DFT results

Compound & Space group & Functional & Remark & Result \\
\hline
Ti2Ni2AlP & R3m & PET-OMat-S (machine-learned potential) & - & unit cell volume (hexagonal axes) 264.5 Å³; number of formula units Z 3 \\
TiNi2As2 & P-3m1 & r2SCAN+rVV10 & - & conventional cell volume (Z = 1) 73.90 Å³ \\
CGe2Si5 & R3m & PBEsol & - & unit cell volume (hexagonal axes, 24 atoms) 434.4 Å³ \\
AgIn5 & Cmmm & PBEsol & - & conventional cell volume 282.7 Å³; number of atoms in the cell 12; volume per atom 23.56 Å³ \\
Rh2CdZn3 & Cmmm & SevenNet-l3i5 (machine-learned potential) & doubtful: it relaxed to a cell whose proportions differ from the given one's by over 8% & volume of the unit cell (12 atoms) 180.3 Å³ \\
TiMo7 & Cmmm & PET-OMAD-S (machine-learned potential) & - & unit-cell volume (16 atoms) 244.4 Å³; volume per atom 15.27 Å³ \\
RbInUCl6 & P-31c & r2SCAN+U & - & unit cell volume 666.4 Å³; number of formula units Z 2 \\
B2 WMo & - & PBEsol & - & unit-cell volume 30.98 Å³; number of formula units Z 1; volume per atom 15.49 Å³ \\